DFT results

Cs2S (P4/nmm); r²SCAN+rVV10; volume of the conventional unit cell 241.0 Å³; number of atoms in the cell 6; volume per atom 40.17 Å³
Br5IMg2Mn (Cm); rVV10; unit-cell volume 509.8 Å³; number of formula units Z 2; volume per atom 28.32 Å³